{"formula": "VF5", "sg": "Pnma", "xc": "r²SCAN+rVV10", "pressure derivative of the band gap [meV/GPa]": -15.8, "calculated hydrostatic deformation potential of the gap (dE_g/dlnV) [eV]": 0.27, "calculated aV (lowest direct gap) [eV]": 0.20, "modulus of hydrostatic compression [GPa]": 17.1}
{"formula": "ScAl2B28", "sg": "P1", "xc": "DFT (r2SCAN)", "pressure derivative of the band gap [meV/GPa]": -13.5, "calculated hydrostatic deformation potential of the gap (dE_g/dlnV) [eV]": 2.62, "modulus of hydrostatic compression [GPa]": 193}